{"compound": "C₁₄H₈Cl₄K₂O₅", "space_group": "C2/c, #15", "method": "r²SCAN+rVV10", "conventional cell volume (132 atoms) [Å³]": 1667}
{"compound": "CuPt", "space_group": "P-6m2, #187", "method": "r2SCAN", "volume of the unit cell (Z = 1) [Å³]": 27.33, "volume per atom [Å³]": 13.66}
{"compound": "MoSi3C4", "space_group": "Cm", "method": "MACE-MPA-0 (machine-learned potential)", "cell volume (32 atoms) [Å³]": 353.6}
{"compound": "Sn₈Ru", "space_group": "P-62m, #189", "method": "vdW-DF2", "volume of the conventional unit cell [Å³]": 271.9, "number of formula units Z": 1, "volume per atom [Å³]": 30.21}
{"compound": "Ni₄Mn₄As₃P", "space_group": "P-43m, #215", "method": "r2SCAN", "volume of the conventional unit cell [Å³]": 172.6, "number of formula units Z": 1, "volume per atom [Å³]": 14.38}
{"compound": "chalcopyrite CuAlS2", "space_group": "I-42d", "method": "PET-OMAD-S (machine-learned potential)", "cell volume V [Å³]": 288.8, "number of atoms in the cell": 16, "volume per atom [Å³]": 18.05}
{"compound": "HfO2", "space_group": "P42/nmc", "method": "r2SCAN", "conventional cell volume (Z = 2) [Å³]": 66.57}
{"compound": "Al6WO12", "space_group": "R-3", "method": "SCAN+rVV10", "unit cell volume (hexagonal axes) [Å³]": 511.6, "number of formula units Z": 3, "volume per atom [Å³]": 8.975}